First-principles data

Crystal  Space group  System  Method  Result
CaGeO3 wollastonite  P-1  self-trapped electron  DFT-r2SCAN  self-trapping energy EST 0.41 eV; energy level below the conduction band minimum 2.77 eV; lattice distortion energy 2.36 eV
Ti4GaAlO2  P-6m2  -  DFT-r2SCAN  shear modulus of elasticity 101 GPa; Young's modulus (Y) 254 GPa; Poisson coefficient 0.25; density 5.21 g/cc; bulk modulus 169 GPa; universal elastic anisotropy index 0.09
monoclinic RbKNa2Bi2Si2O7(CO3)2  P2  -  r²SCAN+rVV10  density 4.60 g/cc; E_hull (compound itself excluded from the hull) 33 meV per atom; cohesive energy 5.17 eV per atom
BeGeAsP  I212121  -  DFT-r2SCAN  clamped-ion dielectric permittivity ε(∞) 10.3; phonon contribution to the static permittivity 1.12; index of refraction 3.22; optical birefringence 0.022; reflectance in the transparent region below the gap 0.276; electronic polarizability volume 13.4 Å³ per formula unit